Simulation summary

1. (H3O)Ag(HSO4)2 (space group P2_1/c): r2SCAN+rVV10 electron effective mass 0.56 mₑ
2. Ni2AlB2 (space group Cmmm): DFT (PBEsol) atomic volume 9.1 Å³/atom
3. Ca2Pd2Ge (space group Fdd2): HSE06+SOC undoped thermopower at 300 K with ∇T along a -8 μV/K, undoped thermopower at 600 K with ∇T along a 11 μV/K, undoped thermopower at 900 K with ∇T along a 19 μV/K, S_b (undoped, 300 K) -12 μV/K, S_b (undoped, 600 K) -6 μV/K, S_b (undoped, 900 K) 2 μV/K
4. BaSi7N10 (space group Pc), nitrogen self-interstitial: r2SCAN with HSE06 band edges ZPL position for hole capture by a center of charge -1 3.06 eV, structural relaxation energy after a defect of charge -1 captures a hole 1.43 eV, luminescence band maximum for radiative capture of a hole by the defect with charge -1 1.63 eV, PL band width W(300 K) for hole capture by the -1 state 0.81 eV
5. Co4Ni3Pt3Cu2 (space group I4/mmm): PBEsol+SOC magnetization M 0.82 μ_B/atom
6. MgZr2Rh (space group P4mm), +0.5% uniaxial deformation along [110]: PET-OMAD-S (machine-learned potential) frequency of the lowest Γ-point optical mode (negative values denote imaginary frequencies) 120.7 1/cm
7. calcite-type MgCO3, sulfur atom occupying an oxygen lattice site: r2SCAN with HSE06 band edges (remark: further charges may be stable) zero-phonon energy for electron capture at a centre of charge +1 5.42 eV, reorganisation energy λ for electron capture by a centre of charge +1 1.08 eV, mean phonon energy ħω for electron capture at q = +1 101 meV, lower bound on the HR factor for electron capture at charge +1 10.7, peak emission energy E_em for electron capture at charge +1 (if radiative) 4.34 eV
8. Li2Mn3PuS6 (space group C2/m): DFT (r2SCAN) electron effective mass 5.10 mₑ
9. MgZrAuAg (space group F-43m): r2SCAN+SOC density of states within about 0.2 eV of the Fermi energy 0.450 states/eV per atom, avg. Fermi velocity v_F 4.793 10⁵ m/s
10. SnVO(PO4) (space group P-1): r2SCAN+U F_vib(50 K) 80 meV/atom, F_vib(100 K) 78 meV/atom, F_vib(200 K) 69 meV/atom, F_vib(298 K) 53 meV/atom, F_vib(600 K) -28 meV/atom, F_vib(1000 K) -190 meV/atom
11. InGaP2(112) (P-4m2) [zincblende (110)] on an AlGaAs2(100) (P-4m2) [zincblende (110)] substrate, lattice match 3: hybrid DFT (HSE06) (remark: not checked against measurements) valence band lineup (InGaP2 measured from AlGaAs2) -0.13 eV, conduction band lineup (InGaP2 measured from AlGaAs2) -0.10 eV
12. Ca4LaTe5 (space group I4/mmm): r2SCAN+rVV10 electric field gradient V_zz at La 2.21 ×10²¹ V/m², EFG asymmetry parameter η at the La site 0.00, modulus of the lanthanum nuclear quadrupole coupling e²Qq/h 11.0 MHz, highest NQR transition frequency for La 2.36 MHz